1. In5Ge3 (space group No. 164): PBEsol net spin moment 0.00 μ_B/atom
2. ordered CuIn0.5Ga0.25Al0.25S2 (space group No. 81): r2SCAN net spin moment 0.00 μ_B/atom
3. Fe3S8 (space group No. 148): r2SCAN net spin moment 0.18 μ_B/atom
4. Zn3Pd12Co (space group No. 123): r2SCAN net spin moment 0.21 μ_B/atom
5. Y2Si5 (space group No. 11): r2SCAN net spin moment 0.00 μ_B/atom
6. ordered Hg0.25Zn0.75S (space group No. 215): r2SCAN+rVV10 net spin moment 0.00 μ_B/atom
7. NiLi3OF3 (space group No. 123): r2SCAN+U net spin moment 0.00 μ_B/atom
8. Ga2Rh4NiMn (space group No. 123): r2SCAN net spin moment 0.87 μ_B/atom
9. Sn2C (space group No. 156): r2SCAN (remark: the magnetic order is undecided) net spin moment 0.02 μ_B/atom
10. UCsSeS (space group No. 160): r2SCAN+rVV10 net spin moment 0.75 μ_B/atom
11. A15 SnV3 (space group No. 223): optB86b-vdW net spin moment 0.00 μ_B/atom
12. LiGeB6 (space group No. 64): r2SCAN net spin moment 0.00 μ_B/atom
13. CeBaNaCl6 (space group No. 163): r2SCAN+U net spin moment 0.11 μ_B/atom
14. Sc5GeTe4 (space group R-3m): r2SCAN+rVV10 net spin moment 0.00 μ_B/atom
15. C4H12Cl2CuN20 (space group P4nc): PBEsol+SOC net spin moment 0.03 μ_B/atom
16. Ti3Ba2O8 (space group No. 12): r2SCAN net spin moment 0.00 μ_B/atom
17. ThGeN (space group No. 11): r2SCAN net spin moment 0.00 μ_B/atom
18. Au2AgBa8 (space group No. 12): r2SCAN net spin moment 0.03 μ_B/atom
19. Ce2S2Te (space group No. 139): PBEsol+SOC net spin moment 0.38 μ_B/atom
20. AlTeI (space group No. 62): r2SCAN+rVV10 net spin moment 0.00 μ_B/atom
21. Ag2Mn3Cu (space group No. 6): r2SCAN net spin moment 0.66 μ_B/atom
22. AlRu3YSb (space group No. 187): HSE06 net spin moment 0.21 μ_B/atom
23. ZnScY2C (space group No. 123): r2SCAN net spin moment 0.00 μ_B/atom
24. Ni4SrC (space group No. 191): r2SCAN net spin moment 0.00 μ_B/atom
25. Ga2BiCaO6 (space group No. 146): r2SCAN net spin moment 0.00 μ_B/atom
26. GdRb2CsF6 (space group No. 12): r2SCAN net spin moment 0.70 μ_B/atom
27. CuTe2 (space group P-3m1): r2SCAN+rVV10 net spin moment 0.00 μ_B/atom
28. AlCaBa (space group No. 107): r2SCAN net spin moment 0.00 μ_B/atom
29. MoF5 (molybdenum(V) fluoride) (space group No. 12): PBE (remark: it relaxed far from the starting structure) net spin moment 0.00 μ_B/atom
30. ZrGd2O5 (space group No. 63): r2SCAN net spin moment 0.00 μ_B/atom
31. NiGdO2 (space group No. 12): r2SCAN+U net spin moment 0.00 μ_B/atom
32. Co4Cu3LaO12 (space group No. 204): r2SCAN+U net spin moment 0.00 μ_B/atom